{"formula": "TlAsTeO6", "sg": "P312", "xc": "r2SCAN", "effective hole mass parallel to the ab plane [m_e]": 1.4, "hole eff. mass (c direction) [m_e]": 0.47}
{"formula": "hexagonal Ta6CrGa2", "sg": "P-62m, #189", "xc": "r2SCAN", "magnitude of CQ(Ga) [MHz]": 31.1, "highest nuclear quadrupole resonance frequency of gallium [MHz]": 15.5}
{"formula": "tetragonal Y2AuZn3", "sg": "P4mm, #99", "xc": "HSE12", "DOS near EF (about ±0.2 eV) [states/eV per atom]": 0.396}
{"formula": "triclinic Ca2ZrTiSi2O10", "sg": "P-1, #2", "case": "at 300 kelvin", "xc": "r2SCAN", "median mean free path Λ of thermal energy carriers [nm]": 6.8, "median speed of heat-carrying phonons [km/s]": 3.5, "median lifetime of heat-carrying phonons [ps]": 2.1}
{"formula": "orthorhombic La2RhIrAl4", "sg": "Amm2, #38", "xc": "r2SCAN", "σ_abs/V for a small spherical nanoparticle in water at λ = 400–700 nm [μm²/μm³]": 18, "σ_abs/V for a small spherical nanoparticle in water at λ = 700–1350 nm [μm²/μm³]": 6.0}
{"formula": "ScHfFe4", "sg": "F-43m", "xc": "r2SCAN", "CIELAB lightness L*": 82, "CIELAB a*": 1, "b* (CIELAB color)": 4, "chroma C*": 4}
{"formula": "orthorhombic ordered Sn0.5Ge0.5", "sg": "Imm2, #44", "xc": "r2SCAN", "atomic volume [Å³ per atom]": 28.7}
{"formula": "SrCaNBr", "sg": "R3m", "xc": "r²SCAN + SOC", "spin-splitting energy ΔE (VB) [meV]": 0.00, "magnitude of the conduction-band spin splitting [meV]": 0.00}
{"formula": "CuAu-ordered CuInTe2", "xc": "HSE12s", "calculated smallest direct gap [eV]": 0.921, "measured": "CuInTe2 (chalcopyrite, I-42d): band gap 0.95 eV (298 K)"}
{"formula": "tetragonal ThNBr", "sg": "P4/nmm, #129", "case": "bromine-on-nitrogen antisite (Br_N), at the allowed chemical potentials that minimize its formation energy", "xc": "r²SCAN+rVV10 with HSE06 band edges", "remark": "further charges may be stable", "energy of formation for net charge +2 with the electron chemical potential at the VBM [eV]": -2.08, "energy of formation for net charge +1 with the electron chemical potential at the VBM [eV]": 1.22}
{"formula": "tetragonal Rh3Cu", "sg": "I4/mmm, #139", "xc": "linear response in r²SCAN", "electron-phonon coupling constant": 0.35}
{"formula": "orthorhombic VNiPt2", "sg": "Pmmn, #59", "xc": "r2SCAN", "density of states at the Fermi energy [per eV per atom]": 0.63}
{"formula": "TaRhNi2", "sg": "P4/mmm", "xc": "PBEsol", "bulk modulus K [GPa]": 260}
{"formula": "Ba8Al3", "sg": "P-1", "xc": "r2SCAN", "density of states at the Fermi energy [per eV per atom]": 0.41}
{"formula": "orthorhombic SrSn2O3", "sg": "Pcca, #54", "xc": "HSE06", "calculated energy band gap of an isolated layer [eV]": 3.41}
{"formula": "cubic NaPrTe2(211) slab", "sg": "Fd-3m, #227", "case": "terminated by a half-occupied layer of NaPrTe2, with NaPrTe2 beneath, from the bulk band edges", "xc": "HSE06", "remark": "4f levels left out", "E_vac − E_CBM [eV]": 3.50}
{"formula": "cubic TaC(100)/tetragonal HgCdTe2(001) [zincblende (100)]", "xc": "r²SCAN+rVV10", "d_min (film–substrate) [Å]": 2.91, "interface dipole barrier [eV]": -0.87}
{"formula": "tetragonal Mn3Rh4Si", "sg": "I4/mmm, #139", "xc": "r2SCAN", "spontaneous magnetization [T]": 1.44, "DOS spin polarization at EF [%]": 63}
{"formula": "monoclinic Gd2RuSi2", "sg": "C2/m, #12", "xc": "r2SCAN", "calculated E_gap [eV]": 0.00}
{"formula": "Mn3Cr3Te2O16", "sg": "P1", "xc": "r²SCAN+U", "atomic volume [Å³ per atom]": 11.2}
{"formula": "Hf4AuSiC2", "sg": "P-6m2", "xc": "r2SCAN", "average Bader charge of Hf [e]": 1.76, "average Bader charge of Au [e]": -1.39, "average Bader charge of Si [e]": -1.23, "average Bader charge of C [e]": -2.22}
{"formula": "hexagonal Sc2O2Se", "sg": "P6_3/mmc, #194", "xc": "r2SCAN", "frequency ω of the strongest infrared-active mode [cm-1]": 391, "intensity of the strongest infrared line [km/mol]": 2832, "total IR intensity [km/mol]": 5119, "highest LO frequency of the IR-active modes [cm-1]": 626}
{"formula": "orthorhombic Ca2AgGa5", "sg": "Cmcm, #63", "xc": "r2SCAN", "average QTAIM atomic volume of Ca [Å^3]": 14.4, "average QTAIM atomic volume of Ag [Å^3]": 29.2, "average QTAIM atomic volume of Ga [Å^3]": 21.2}
{"formula": "tetragonal BaAlBi2", "sg": "P4/nmm, #129", "xc": "r²SCAN+rVV10", "Ba 5p electron count per atom (filled states)": 6.0, "band center ε_5p − EF of occupied Ba states [eV]": -13.83, "Al 3p electron count per atom (filled states)": 2.1, "Bi 6s electron count per atom (filled states)": 1.8, "band center ε_6s − EF of occupied Bi states [eV]": -10.57, "Bi 6p electron count per atom (filled states)": 3.8}
{"formula": "monoclinic LaY3O6", "sg": "C2, #5", "case": "lanthanum self-interstitial (La_i), at the allowed chemical potentials that minimize its formation energy", "xc": "r²SCAN with HSE06 band edges", "defect formation energy E^f for a mid-gap Fermi level [eV]": 0.49}
{"formula": "trigonal Li4SnC4", "sg": "P-3m1, #164", "xc": "r2SCAN", "calculated E_gap [eV]": 0.00}
{"formula": "monoclinic TlIF", "sg": "P2_1/c, #14", "xc": "r²SCAN+rVV10", "average QTAIM atomic volume of Tl [Å^3]": 30.0, "average QTAIM atomic volume of I [Å^3]": 38.9, "average QTAIM atomic volume of F [Å^3]": 15.0}
{"formula": "trigonal BaMg2Sb2", "sg": "P-3m1, #164", "case": "at 300 kelvin", "xc": "r²SCAN+rVV10", "lattice contribution to the thermal conductivity along a within one grain of size 100 nm [W/mK]": 4.8, "intragranular κ_lat along the b axis (grain size 100 nm) [W/mK]": 4.8, "intragrain lattice thermal conductivity along c for a grain size of 100 nm [W/mK]": 4.5}
{"formula": "zinc-blende CdS", "sg": "F-43m, #216", "case": "iridium-on-cadmium substitution (Ir_Cd), 1 out of 16", "xc": "r2SCAN", "substitution energy [eV]": 3.41}
{"formula": "orthorhombic CaBi2S4", "sg": "Cmcm, #63", "xc": "HSE06", "calculated E_gap [eV]": 1.70}
{"formula": "triclinic Cu2ScAlS3Se", "sg": "P1, #1", "xc": "HSE06", "calculated E_gap [eV]": 2.72}
{"formula": "orthorhombic AgInSbS4(011) slab", "sg": "Imma, #74", "case": "terminated by a half-occupied layer of In, with Ag beneath", "xc": "r2SCAN", "Δz of surface In (positive away from the slab center) [Å]": 0.30}